First-principles data

When the (110) surface of Mg2SnSiAs4 (space group I-4) is calculated with r2SCAN+rVV10, the specific surface energy is 0.8 J/m^2.

When WC-type ZrTe (11-20) is calculated with r2SCAN, the specific surface energy is 1.1 J/m^2.

We ran r2SCAN on the (111) surface of Ni5Cu2Zn6 (space group I-43m) (no spin) and found that its specific surface energy is 1.7 J/m^2.

When Sc7Hf2TaN10 (301) (space group P2/m) is calculated with r2SCAN, the specific surface energy is 1.5 J/m^2.

When ThSn2N (001) (space group P4/nmm) is calculated with r2SCAN+rVV10, the specific surface energy is 0.8 J/m^2.

When HgGeN2 (110) (space group Pna2_1) is calculated with r2SCAN (remark: may be polar), the specific surface energy is 1.2 J/m^2.

We ran r2SCAN+rVV10 on Ca2NBr (0001) (space group R-3m) (remark: may be polar) and found that its specific surface energy is 1.6 J/m^2.

When Au5In (110) (space group P2/m) (11.4 Å thick film) is calculated with PBEsol (remark: doubtful: the cells may differ in a second way, such as a distortion that only some of them made, so their differences needn't come from the stated change), the specific surface energy is 0.8 J/m^2.

When ZnAl2SiN4 (110) (space group Pmn2_1) is calculated with r2SCAN, the specific surface energy is 2.1 J/m^2.

We ran r2SCAN on the (11-1) surface of CoPd5Si2 (space group P-1) and found that its specific surface energy is 1.6 J/m^2.

When anti-K2NiF4-type Sr4P2O (001) is calculated with r2SCAN+rVV10, the specific surface energy is 0.7 J/m^2.

We ran r2SCAN+rVV10 on the (130) surface of Ga(NO2)(NO3)4 (space group I-4) (remark: perhaps lowered by a distortion) and found that its specific surface energy is 0.3 J/m^2.